According to r2SCAN, Ba4IrO6 (R-3c) has an E_form of -2.38 eV per atom.
According to r2SCAN, tetragonal Ti5MoIn2 (I4/mmm) has an occupation n_3d per Ti atom of 2.9, a barycentre of the filled part of the Ti 3d band referenced to the Fermi energy of -1.32 eV, an occupation n_4d per Mo atom of 5.5, a barycentre of the filled part of the Mo 4d band referenced to the Fermi energy of -1.70 eV, an occupation n_5s per In atom of 1.2 and a barycentre of the filled part of the In 5s band referenced to the Fermi energy of -6.08 eV.
According to r2SCAN+rVV10, GaP(111)B covered by trigonal La2O3(0001) has a W_sep of 0.95 J/m^2, a minimum distance across the interface d_min of 1.83 angstrom and an interface dipole potential step ΔV of -0.98 eV.
According to r2SCAN with spin–orbit coupling, orthorhombic La2MnRh2 (Immm) has a Rh orbital moment for magnetization along the c axis of 0.001 Bohr magnetons.
According to r2SCAN+rVV10, a random mixed crystal of ZnSn(Sb0.896P0.104)2 (I-42d) has an average zinc–antimony nearest-neighbour (NN) separation of 2.63 angstrom, an average zinc–phosphorus nearest-neighbour (NN) separation of 2.39 angstrom, an average tin–antimony nearest-neighbour (NN) separation of 2.82 angstrom and an average tin–phosphorus nearest-neighbour (NN) separation of 2.59 angstrom.
According to HSE06, a Mg-for-Pm substitution (MgPm) in monoclinic Cs3Pr2PmS6 (C2/m) (remark: 4f levels left out) has a transition level (+/3+) above E_v of 0.68 eV, a transition level (+/3+) below E_c of 2.32 eV, a transition level (-/+) above E_v of 0.96 eV and a transition level (-/+) below E_c of 2.05 eV.
At the HSE06 level, tetragonal NaAcF4 (P4/mmm) shows a theoretical E_g^dir of 8.66 eV, a theoretical E_g^SOC of 8.28 eV and a theoretical SOC-corrected minimum direct gap of 8.46 eV.
According to HISS, Mg2InNbO6 (R3) has an atomic volume of 11.0 Å^3/atom.